We ran r2SCAN with HSE06 band edges on a F substitutional on S in chalcopyrite copper aluminium disulphide (at the chemical potential limit most favorable to the defect) (remark: further charges may be stable) and found that its ΔH<sub>f</sub> (E<sub>F</sub> = E<sub>VBM</sub> + E<sub>g</sub>/2) is 2.09 eV.
We ran r2SCAN+rVV10 with HSE06 band edges on Se vacancy in skippenite (Bi2TeSe2) (space group R-3m) (in the growth that favours it most) and found that its ΔH<sub>f</sub> (E<sub>F</sub> = E<sub>VBM</sub> + E<sub>g</sub>/2) is 0.68 eV.